Crystal, Symmetry, Method, Result
ordered CdSe0.75S0.25, Pm-3m, RPBE, cell volume V (8 atoms) 191.0 Å³; volume per atom 23.88 Å³
PdAuSn4Sb4, C222, DFT (PBE), cell volume V 531.6 Å³; number of atoms in the cell 20; volume per atom 26.58 Å³
Pd6Sn2P, P-62m, r2SCAN meta-GGA, cell volume V 144.6 Å³; number of formula units Z 1
W2Co4CuNi, P4/nmm, MACE-MPA-0 (machine-learned potential), cell volume V 189.6 Å³; number of atoms in the cell 16; volume per atom 11.85 Å³
Ca2Cu4GeAs3, P-4m2, MACE-MPA-0 (machine-learned potential), cell volume V (Z = 1) 180.1 Å³
LuTaO4, C2/m, DFT (PBEsol), cell volume V 351.2 Å³; number of atoms in the cell 24; volume per atom 14.64 Å³
Hf5Zr3Ti, P63/mcm, r2SCAN meta-GGA, cell volume V (18 atoms) 391.7 Å³
CsRbPdC2, P3m1, MS0, cell volume V 143.4 Å³; number of formula units Z 1